Calculated properties

With r²SCAN, we obtain for rhombohedral In3AlO6 (R-3, No. 148) an RMS displacement per Cartesian direction of O atoms at 0 K of 5.2 pm, an RMS displacement per Cartesian direction of O atoms at room temperature of 7.0 pm, an RMS displacement per Cartesian direction of Al atoms at 0 K of 4.3 pm, an RMS displacement per Cartesian direction of Al atoms at room temperature of 6.2 pm, an RMS displacement per Cartesian direction of In atoms at 0 K of 3.2 pm and an RMS displacement per Cartesian direction of In atoms at room temperature of 6.0 pm.

With r²SCAN, we obtain for KNdPdO3 (C2/m) an RMS displacement per Cartesian direction of O atoms at 0 K of 5.9 pm, an RMS displacement per Cartesian direction of O atoms at room temperature of 9.1 pm, an RMS displacement per Cartesian direction of K atoms at 0 K of 5.8 pm, an RMS displacement per Cartesian direction of K atoms at room temperature of 11.2 pm, an RMS displacement per Cartesian direction of Pd atoms at 0 K of 3.4 pm and an RMS displacement per Cartesian direction of Pd atoms at room temperature of 7.0 pm.